Computed values

According to r²SCAN with spin–orbit coupling, conduction electrons in GeSe in R$\bar{3}$m (remark: The undoped crystal's own electrons and holes change the coefficient by 10 μV/K or more up to 10¹⁹ per cm³ at 300 K, up to 10²⁰ at 600 K and up to 10²⁰ at 900 K, and the second set's often at heavier doping and lower temperature too. Those values hang on the gap, and on giving electrons and holes the same relaxation time. r2SCAN usually makes a gap too narrow. HSE06 gives these bands a gap of 0.19 eV) has a peak τ-scaled power factor σS²/τ at room temperature of 19 ×10¹⁰ W/(m K² s), a peak τ-scaled power factor σS²/τ at 600 K of 49 ×10¹⁰ W/(m K² s) and a peak τ-scaled power factor σS²/τ at 900 K of 87 ×10¹⁰ W/(m K² s).
According to r²SCAN, Al2S3 in Cc (at 600 K) has a cubic-to-harmonic force ratio in percent at classical thermal displacements of 23, a percent of heat-carrying phonon scattering due to four-phonon processes of 20 and a tunnelling contribution as a percentage of thermal conductivity of 5.
According to r²SCAN, MoFe$_2$ScN in P4/mmm (with the lattice vectors of MoFe$_2$GaN) has a total magnetic moment per atom of 0.82 Bohr magnetons per atom.
At the r²SCAN level, YbAuCd in Pnma shows a L* (CIELAB colour) of 82, an a* of 4, a CIE 1976 b* coordinate of -1 and a CIELAB chroma of 4.
According to r²SCAN+rVV10, K2Mn2C12O12·2H2O in P21/c has an electric field gradient V$_{zz}$ at K of 1.02 ×10²¹ V/m², an EFG asymmetry parameter η at the K site of 0.68, a K quadrupolar coupling magnitude of 1.49 MHz, a highest nuclear quadrupole resonance frequency of potassium of 0.802 MHz, an electric field gradient V$_{zz}$ at Mn of 4.05 ×10²¹ V/m² and an EFG asymmetry parameter η at the Mn site of 0.49.
At the r²SCAN+rVV10 level, F-43m AlAs(110) on F-43m SiGe(110) (remark: not checked against measurements) shows a valence-band edge of the film above that of the substrate of -0.90 eV and a conduction-band edge of the film above that of the substrate of 0.09 eV.
According to rMS-RPBEl, SrZnSn in P$\bar{6}$m2 has an average DOS within approximately ±0.2 eV of the Fermi level of 0.416 states/eV per atom.
According to PBEsol, a (1 1 0)-oriented surface of CaIr$_2$Sn$_2$ in P4/nmm (film 6.5 angstroms in thickness) has a surface energy γ of 1.18 J/m^2.
At the r²SCAN+rVV10 with HSE06 band edges level, Cl on S's site in Al4(P2S6)3 in C2 (site 4c at 0.08 0.02 0.76, in the growth that favours it most) (remark: further charges may be stable) shows a formation energy at the VBM for charge state +1 of -0.33 eV, a formation energy at the VBM for charge state 0 of 1.48 eV and a formation energy at the VBM for charge state -1 of 3.28 eV.
According to r²SCAN, YCuZnAs2 in P3m1 has a rate of change of the top mode's frequency with pressure of 3.9 cm-1/GPa, a −d ln ω$_{max}$/d ln V of 1.57, a minimum mode Grüneisen parameter for frequencies at or above 50 cm-1 of 1.2 and a bulk modulus of 87 GPa.
According to r²SCAN, Bi$_2$Zr$_5$O$_{13}$ in P$\bar{1}$ has a shear modulus of 82 GPa and a Young's modulus of elasticity of 215 GPa.
At the r²SCAN+rVV10 with HSE06 band edges level, a film of BaSb$_2$O$_6$(10$\bar{1}$1) (P$\bar{3}$1m) on KNdS$_2$(0001) (R$\bar{3}$m) (remark: 4f levels left out) shows a valence-band edge of the film above that of the substrate of -4.27 eV and a conduction-band edge of the film above that of the substrate of -2.48 eV.
At the PBEsol level, CuRh3 in I4/mmm shows a ρ(300 K) of 12.2 μΩ cm.
According to r²SCAN+rVV10, the (101) surface of InPb2Bi in P4/mmm has a surface energy γ of 0.48 J/m^2.
At the r²SCAN level, Mo$_4$CuAl$_3$ in P3m1 (with the lattice vectors of Ti$_4$CuAl$_3$) shows a theoretical bandgap of 0.00 eV.
According to r²SCAN, LaRhZnSi2 in I-4m2 has an ε$_2$ at 0.5 eV excluding the intraband (Drude) term of 39, an ε$_2$ at 0.75 eV excluding the intraband (Drude) term of 37, an ε$_2$ at 1 eV excluding the intraband (Drude) term of 30, an ε$_2$ at 1.25 eV excluding the intraband (Drude) term of 17, an ε$_2$ at 1.5 eV excluding the intraband (Drude) term of 17 and an ε$_2$ at 2 eV excluding the intraband (Drude) term of 15.